Computed values

InSBr (C2/m) by HSE06+D3 -> cell volume 355.9 Å³, number of formula units Z 4
ZrTaVMoS$_8$ (Pmm2) by rVV10 -> volume of the unit cell (Z = 1) 237.8 Å³
Ti$_3$SnC (Pm-3m) by DFT (r2SCAN) -> unit-cell volume 75.67 Å³, number of formula units Z 1, volume per atom 15.13 Å³
BaCoO$_2$ (P3$_1$21) by r2SCAN+U -> unit cell volume 202.0 Å³, number of formula units Z 3
LaIn3 (Pm-3m) by r2SCAN0 -> unit-cell volume (Z = 1) 107.4 Å³
SrCu$_2$MnN$_2$ (P4/nmm) by DFT (r2SCAN) -> unit cell volume 164.5 Å³, number of atoms in the cell 12
Zn$_3$AsSb (Pm-3m) by AM05 -> conventional cell volume (5 atoms) 108.3 Å³
L12 VCo$_3$ by DFT (PBE) -> volume of the conventional unit cell 43.32 Å³, number of formula units Z 1
Ag2Zn2TeO6 (C2/m) by hybrid DFT (HSE06) -> volume of the conventional unit cell (22 atoms) 311.5 Å³
Ta$_5$Cu (Cmmm) by DFT (r2SCAN) -> conventional cell volume (12 atoms) 204.3 Å³
AgS$_2$ (Pa-3) by r2SCAN+rVV10 -> unit cell volume (12 atoms) 233.5 Å³, volume per atom 19.46 Å³
Y$_3$GeO$_7$ (C222$_1$) by DFT (r2SCAN) -> cell volume 554.4 Å³, number of formula units Z 4
half-Heusler CoMnSb by CHGNet 0.3.0 (machine-learned potential) -> cell volume 200.5 Å³, number of formula units Z 4
Ca$_2$CuZn$_6$ (P-3m1) by DFT (r2SCAN) -> cell volume V (Z = 1) 160.7 Å³, volume per atom 17.86 Å³
Ca$_2$Ni$_{12}$Ge$_7$ (P-6) by DFT (r2SCAN) -> volume of the conventional unit cell 284.3 Å³, number of formula units Z 1
Nb$_6$CN$_2$ (P312) by HSE12 -> volume of the conventional unit cell 120.0 Å³, number of formula units Z 1, volume per atom 13.34 Å³
IrCu48Sn15 (Fmm2) by DFT (r2SCAN) -> cell volume V (256 atoms) 3566 Å³
BaSrScGaSnO$_3$ (P4/nmm) by DFT (r2SCAN) -> conventional cell volume 308.0 Å³, number of formula units Z 2
Cd5ZnSTe5 (Pmm2) by DFT (PBEsol) -> volume of the unit cell (12 atoms) 373.5 Å³, volume per atom 31.12 Å³
CuBe$_2$AlTe$_3$Se (P1) by hybrid DFT (HSE06) -> unit cell volume 186.9 Å³, number of atoms in the cell 8, volume per atom 23.36 Å³
La3SmNi4 (P3m1) by DFT (r2SCAN) -> unit cell volume (16 atoms) 408.5 Å³, volume per atom 25.53 Å³
YScSi$_2$ (Amm2) by DFT (r2SCAN) -> unit cell volume (8 atoms) 159.9 Å³
L11 PdAg by DFT (PBE) -> unit cell volume (hexagonal axes) 98.40 Å³, number of atoms in the cell 6
A15 Ti$_3$Ir (Pm-3n) by hybrid DFT (HSE06) -> cell volume 124.4 Å³, number of atoms in the cell 8
CsCl-type PdCu by SevenNet-l3i5 (machine-learned potential) -> unit cell volume (2 atoms) 27.38 Å³, volume per atom 13.69 Å³
Zn$_6$S$_2$Se$_3$Te (P3m1) by DFT (PBEsol) -> unit cell volume 266.4 Å³, number of atoms in the cell 12, volume per atom 22.20 Å³
Ba$_2$BeIn$_2$Se$_6$ (Cc) by r2SCAN+rVV10 -> unit-cell volume 1316 Å³, number of atoms in the cell 44
La$_2$PdO$_2$ (I4/mmm) by r2SCAN+D3(BJ)-ATM -> volume of the conventional unit cell (Z = 2) 204.0 Å³
ZrNbN2 (C2/m) by DFT (PBEsol) -> unit cell volume 89.00 Å³, number of formula units Z 2
Fe$_4$RhGa$_5$ (P4/mmm) by PET-OMat-S (machine-learned potential) -> unit cell volume (Z = 1) 124.8 Å³
Ca$_2$Fe$_2$IrO$_8$ (C2) by DFT (r2SCAN) -> volume of the conventional unit cell (26 atoms) 322.9 Å³
TlAu$_3$Se$_2$ (P-3m1) by vdW-DF-cx -> volume of the unit cell (Z = 1) 153.2 Å³, volume per atom 25.54 Å³